Calculated properties

* In13P11S3 (space group P3): r2SCAN meta-GGA unit cell volume 708.2 Å³, number of atoms in the cell 27
* cubic Ni₆Zn₂C (space group Fm-3m): r2SCAN+rVV10 unit cell volume (36 atoms) 373.5 Å³
* orthorhombic In₂AlN₃ (space group Imm2): PET-OMat-S (machine-learned potential) unit cell volume 168.5 Å³, number of atoms in the cell 12
* rhombohedral NiAuF₆ (space group R-3): PBE+U unit cell volume (hexagonal axes) 330.0 Å³, number of formula units Z 3
* ZrSn2 (space group I41/amd): r2SCAN meta-GGA unit cell volume 562.3 Å³, number of formula units Z 8, volume per atom 23.43 Å³
* monoclinic InGa₂AlO₆ (space group Cm): SevenNet-0 (machine-learned potential) unit cell volume 229.4 Å³, number of formula units Z 2
* Ca2ScReO6 (space group Fm-3m): GGA-PBEsol unit cell volume 490.5 Å³, number of formula units Z 4
* tetragonal VRh₃Ga₂ (space group P4/mmm): r2SCAN meta-GGA unit cell volume 81.42 Å³, number of atoms in the cell 6, volume per atom 13.57 Å³
* monoclinic barium acetylide (space group C2/m): PET-OMAD-S (machine-learned potential) unit cell volume (6 atoms) 136.5 Å³
* Fe2CoNi (space group Pmmm): GGA-PBEsol unit cell volume 43.05 Å³, number of atoms in the cell 4, volume per atom 10.76 Å³
* cubic V₆Pt₇Ga₈Al₈ (space group Fm-3m): GGA-PBE unit cell volume 1811 Å³, number of formula units Z 4
* monoclinic HgInSb (space group C2/m): r2SCAN meta-GGA unit cell volume 329.1 Å³, number of formula units Z 4